First-principles data

compound & space group & system & measured & method & remark & result \\
\hline
Ni$_{3}$AgSn$_{2}$Sb & Cm, No. 8 & P = 8 GPa & - & PBEsol & - & volume 15.9 Å³ per atom \\
BaPdUO6 & P-31c & - & - & r2SCAN & - & volume 16.4 Å³ per atom \\
rutile hafnium(IV) oxide & - & - & HfO2 (tetragonal, P42/nmc): density 10 g/cm³ (high-temperature form) & r2SCAN & - & density 9.398 g/cm³; mean distance to the nearest neighbour 2.078 Å; lattice constant a 4.816 Å; lattice constant c 3.206 Å; mean distance from the Hf site to its 6 nearest neighbours 2.080 Å \\
potassium lead chloride (KPb$_{2}$Cl$_{5}$) & P2$_{1}$/c, No. 14 & - & - & r2SCAN+rVV10 & - & electron mass (along b) 1.2 m_e; electron mass (at 19° from a) 1.6 m_e; electron mass (at 19° from the normal to the ab plane) 2.2 m_e \\
nickel monogermanide (NiGe) & P2$_{1}$3, No. 198 & - & - & HSEsol & - & lowest optical phonon at the zone centre (negative if imaginary) 82.23 cm⁻¹ \\
NpSi & P2$_{1}$/m, No. 11 & ε$_{biax}$ = +3% in the (100) plane & - & MS-B86bl & - & magnetic moment 0.00 μB per atom \\
ZrMn$_{3}$Rh$_{4}$ & Im-3m, No. 229 & - & - & r2SCAN & - & bulk modulus 179 GPa \\
Zn$_{5}$GaAl$_{6}$ & C2/m, No. 12 & - & - & r2SCAN & - & wavelength (dip in reflectance) 660 nm; reflectance (dip in reflectance) 78 % \\
CaB$_{2}$SiO$_{6}$ & R-3, No. 148 & +2% biaxial strain parallel to (11-20), zero out-of-plane strain & - & r2SCAN & - & lowest optical phonon at the zone centre (negative if imaginary) 170.7 cm⁻¹; mean electronic relative permittivity 2.946; long-wavelength refractive index (mean over directions) 1.716 \\
TlV$_{3}$S$_{5}$ & C2/m, No. 12 & - & - & r2SCAN & - & formation energy -1.11 eV per atom \\
ScTiCo$_{4}$Al$_{2}$ & P4/mmm, No. 123 & - & - & r2SCAN & - & field gradient Vzz (Sc) 0.26 ×10²¹ V/m²; field gradient's asymmetry (Sc) 0.21; quadrupole coupling size (Sc) 1.38 MHz; highest NQR line (Sc) 0.295 MHz; field gradient Vzz (Ti) 0.37 ×10²¹ V/m²; field gradient's asymmetry (Ti) 0.83 \\
ordered YTe$_{0.75}$Se$_{0.25}$ & R-3m, No. 166 & - & - & r2SCAN+rVV10 & - & states at Fermi level with spin-orbit coupling 0.42 per eV per atom \\
Co$_{3}$NiCu$_{2}$ & Amm2, No. 38 & - & - & HSE06 & - & computed band gap 0.00 eV \\
A-site-ordered spinel CuGaCr$_{4}$S$_{8}$ & - & - & - & r2SCAN & - & computed band gap 0.96 eV \\
PrMn2Si2 & I4/mmm & - & - & r2SCAN & without LO-TO splitting & highest zone-center phonon 345 cm⁻¹ \\
CsLiPuCl$_{4}$ & P2$_{1}$/m, No. 11 & - & - & r2SCAN+rVV10 shifted to the HSE06 gap & - & computed onset above band gap 0.00 eV; onset of direct absorption at 10 per μm 1.34 eV; efficiency of an ideal solar cell 0.5 μm thick by direct absorption 29.5 % \\
niobium monoselenide (NbSe) & P6$_{3}$/mmc, No. 194 & - & - & vdW-DF3-opt1 & - & computed band gap 0.00 eV \\
La2Cu2In & P4/mbm & - & - & r2SCAN & - & absorption of a small sphere in water (400 to 700 nm) 19 μm²/μm³; absorption of a small sphere in water (700 to 1350 nm) 6.3 μm²/μm³ \\
RbKCl6 & P2/m & - & - & r2SCAN+rVV10 & - & electron mass (at 19° from [101]) 0.78 m_e; electron mass (along b) 9.8 m_e; electron mass (at 5° from [10−1]) 10 m_e \\
CaIn$_{12}$Sn$_{6}$ & R-3, No. 148 & - & - & r2SCAN & - & resistivity times mean free path along worst axis 19.1 ×10⁻¹⁶ Ω m² \\
LuNi$_{2}$Al$_{3}$ & P6/mmm, No. 191 & - & - & PBE & - & largest spin moment on one atom 0.000 μB \\
MgCoO$_{2}$ & P4/m, No. 83 & - & - & r2SCAN+U & - & volume 9.5 Å³ per atom \\
CrGeO$_{3}$(OH) & P2$_{1}$, No. 4 & - & - & r2SCAN & - & volume 8.5 Å³ per atom \\
Ca$_{3}$SbP & Cmcm, No. 63 & - & - & r2SCAN+rVV10 & - & electron effective mass 0.57 electron masses \\
ZrCo$_{4}$Zn & F-43m, No. 216 & - & - & r2SCAN & - & states at the Fermi level per eV per atom of its element (Zr 4d) 0.53; states at the Fermi level per eV per atom of its element (Co 3d) 1.42; states at the Fermi level per eV per atom of its element (Zn 3d) 0.012 \\
Pbcm PbO(100) on I4/mmm Ba2ZrO4(110) & - & - & - & r2SCAN+rVV10 with HSE06 band edges & - & valence offset (film less substrate) 1.03 eV; conduction offset (film less substrate) -0.68 eV \\
Mn$_{2}$ZrF$_{8}$ & I-4, No. 82 & - & - & r2SCAN+U and HSE06 & - & highest polar longitudinal frequency 625 cm-1 \\
CdSe (000-1)–Hf interface & - & - & - & r2SCAN & - & interface energy -0.727 J/m² \\
B2 C2 Er1 & P4/mbm & free holes & - & r2SCAN+SOC & The undoped crystal's own electrons and holes change the coefficient by 10 μV/K or more up to 10²¹ per cm³ at 300 K, up to 10²¹ at 600 K and up to 10²¹ at 900 K, and the second set's often at heavier doping and lower temperature too. Those values, of which some even have their sign reversed, hang on the overlap, and on giving electrons and holes the same relaxation time. r2SCAN can close a real gap. In the DFT code and without spin-orbit coupling, HSE06 gives these bands no gap & Seebeck coefficient at 900 K (doping 1e+18 per cm³) -13 μV/K; Seebeck coefficient at 900 K (doping 1e+19 per cm³) -13 μV/K; Seebeck coefficient at 900 K (doping 1e+20 per cm³) -13 μV/K; Seebeck coefficient at 900 K (doping 1e+21 per cm³) -14 μV/K \\
LuCuO$_{2}$ & R-3m, No. 166 & - & - & BLYP & - & elastic constant C33 271.0 GPa; elastic constant C44 17.57 GPa; Poisson's ratio (Hill average) 0.346 \\
Y$_{4}$ZnSe$_{3}$ & I4/mmm, No. 139 & - & - & r2SCAN & - & colour CIELAB (L*) 68; colour CIELAB (a*) 1; colour CIELAB (b*) 4; colour CIELAB (C*) 4 \\
Ba$_{2}$Ta$_{2}$TeO$_{10}$ & Pbca, No. 61 & - & - & r2SCAN & - & field gradient Vzz (Ba) -4.18 ×10²¹ V/m²; field gradient's asymmetry (Ba) 0.79; quadrupole coupling size (Ba) 23.9 MHz; highest NQR line (Ba) 13.1 MHz; field gradient Vzz (Ta) 14.3 ×10²¹ V/m²; field gradient's asymmetry (Ta) 0.68 \\